Computed values

formula; space group; theory; result
Li4Y3BiS8; R-3m, No. 166; r2SCAN; "electron mass (in the ab plane) 0.58 m_e; electron mass (along c) 0.73 m_e"
Li8N2Se; I41md; r2SCAN with HSE06 band edges; "p type limit above valence band 0.73 eV; n type limit below conduction band 0.81 eV"
Mg2RhIn3; P6_3/mmc, No. 194; r2SCAN; "plasma frequency 5.20 eV; rms Fermi velocity 7.53 ×10⁵ m/s; resistivity times mean free path 14.6 ×10⁻¹⁶ Ω m²; lowest plasma frequency 4.85 eV; highest plasma frequency 5.37 eV; resistivity times mean free path along best axis 14.0 ×10⁻¹⁶ Ω m²"
Sr8Rh3IrO16; I-4, No. 82; r2SCAN; density 6.28 g/cm³